compound & space group & theory & result \\
\hline
LuAgCs$_2$Br$_6$ & No. 225 & r2SCAN+rVV10 & volume of the unit cell (40 atoms) 1354 Å³ \\
Ba2YRuO6 & Fm-3m & DFT-r2SCAN & volume of the unit cell (Z = 4) 582.8 Å³; volume per atom 14.57 Å³ \\
Fe$_2$TaHfSb$_2$ & No. 122 & DFT-PBE & volume of the unit cell (24 atoms) 439.7 Å³; volume per atom 18.32 Å³ \\
MnCuNa$_2$F$_6$ & No. 14 & r2SCAN+U & volume of the unit cell (Z = 2) 240.4 Å³ \\
SnCo$_4$Ge$_7$ & No. 215 & SevenNet-0 (machine-learned potential) & volume of the unit cell 190.0 Å³; number of formula units Z 1; volume per atom 15.83 Å³ \\
Ge11C & P3m1 & SevenNet-0 (machine-learned potential) & volume of the unit cell 256.3 Å³; number of atoms in the cell 12 \\
GaSc$_4$Te$_3$ & No. 13 & DFT-r2SCAN & volume of the unit cell 394.9 Å³; number of formula units Z 2 \\
AlLaH$_6$ & No. 166 & r2SCAN+rVV10 & volume of the unit cell (hexagonal axes, 24 atoms) 229.7 Å³; volume per atom 9.570 Å³ \\
CuAu-ordered copper gallium diselenide & - & DFT-r2SCAN & volume of the unit cell (Z = 1) 87.12 Å³ \\
Fe$_5$B$_2$N$_2$F$_{10}$ & No. 4 & r2SCAN+U & volume of the unit cell (Z = 2) 446.5 Å³ \\
FeRh2In & Pm-3m & DFT-r2SCAN & volume of the unit cell 239.8 Å³; number of formula units Z 4; volume per atom 14.99 Å³ \\
In$_4$P$_3$As & No. 38 & DFT-PBE & volume of the unit cell 435.1 Å³; number of formula units Z 2 \\